Calculated properties

With r2SCAN meta-GGA, we obtain for non-crystalline FeZrBP (atomic ratio Fe:Zr:B:P = 55:8:19:18) (remark: a learned potential made the glass) a vibrational entropy at 300 K of 2.99 k_B per atom and a zero-point energy of 50.5 meV/atom.
Calculations on tetragonal gadolinium platinum indium silicide GdPt2InSi (space group P4/nmm) with r2SCAN meta-GGA yield an energy above hull of 0.0 meV/atom, a cohesive energy of 5.54 eV/atom, a states at Fermi level of 0.56 per eV per atom, an unenhanced Sommerfeld coefficient of 6.65 mJ/(mol K²), a density of 11.89 g/cm³ and a formation energy with spin-orbit coupling of -1.033 eV/atom.
Calculations on monoclinic CdSbP (space group C2) with r2SCAN+rVV10 yield an isochoric heat capacity (50 K) of 30.0 J/(mol K), an isochoric heat capacity (100 K) of 49.5 J/(mol K), an isochoric heat capacity (200 K) of 65.1 J/(mol K), an isochoric heat capacity (298 K) of 69.9 J/(mol K), an isochoric heat capacity (600 K) of 73.5 J/(mol K) and an isochoric heat capacity (1000 K) of 74.4 J/(mol K).
Calculations on BaSrZn2Bi4 (space group I4mm) with r2SCAN+rVV10 yield an energy above hull of 13 meV/atom, a cohesive energy of 2.80 eV/atom, a states at Fermi level of 0.15 per eV per atom, an unenhanced Sommerfeld coefficient of 2.80 mJ/(mol K²), a density of 8.13 g/cm³ and a formation energy with spin-orbit coupling of -0.573 eV/atom.
With r2SCAN meta-GGA, we obtain for VNiZn (space group Pmmn) an energy above hull of 55 meV/atom, a cohesive energy of 3.75 eV/atom, a states at Fermi level of 0.63 per eV per atom, an unenhanced Sommerfeld coefficient of 4.47 mJ/(mol K²) and a density of 7.83 g/cm³.
With PBEsol+DMFT, we obtain for tetragonal intermetallic TiNiAl2 (space group P4/mmm) an electronic heat capacity coefficient γ of 5.780 mJ/(mol K²).
Calculations on tetragonal intermetallic Ir2TaGa (space group P4/mmm) with r2SCAN meta-GGA yield an energy above hull of 17 meV/atom, a cohesive energy of 6.90 eV/atom, a states at Fermi level of 0.36 per eV per atom, an unenhanced Sommerfeld coefficient of 3.44 mJ/(mol K²), a density of 17.83 g/cm³ and a formation energy with spin-orbit coupling of -0.624 eV/atom.
Calculations on hexagonal intermetallic TiCrIr6 (space group P-6m2) with r2SCAN meta-GGA yield an energy above hull of 37 meV/atom, a cohesive energy of 6.84 eV/atom, a states at Fermi level of 0.57 per eV per atom, an unenhanced Sommerfeld coefficient of 10.72 mJ/(mol K²), a density of 18.58 g/cm³ and a formation energy with spin-orbit coupling of -0.477 eV/atom.
Calculations on orthorhombic intermetallic Mg2In3Sn3 (space group Pmmm) with r2SCAN meta-GGA yield an energy above hull of 106 meV/atom, a cohesive energy of 2.54 eV/atom, a states at Fermi level of 0.41 per eV per atom, an unenhanced Sommerfeld coefficient of 7.68 mJ/(mol K²), a density of 6.22 g/cm³ and a formation energy with spin-orbit coupling of 0.009 eV/atom.
With r2SCAN meta-GGA, we obtain for antiperovskite Mn3PdN (space group Pm-3m) a heat capacity at constant pressure at 300 K of 112.5 J/(mol K), a specific heat at 300 K of 0.394 J/(g K) and an electrons part of heat capacity of 1.5 J/(mol K).
With r2SCAN meta-GGA, we obtain for monoclinic intermetallic W2Mo5Cr (space group P2/m) an energy above hull of 72 meV/atom, a cohesive energy of 5.88 eV/atom, a states at Fermi level of 0.43 per eV per atom, an unenhanced Sommerfeld coefficient of 8.16 mJ/(mol K²), a density of 12.2 g/cm³ and a formation energy with spin-orbit coupling of 0.073 eV/atom.
Calculations on cubic intermetallic YBe13 (space group Fm-3c) with r2SCAN meta-GGA yield an energy above hull of 0.0 meV/atom, a cohesive energy of 4.02 eV/atom, a states at Fermi level of 0.18 per eV per atom, an unenhanced Sommerfeld coefficient of 5.9 mJ/(mol K²) and a density of 2.59 g/cm³. Experiment gives YBe13 (Fm-3c) a density of 2.56 g/cm³.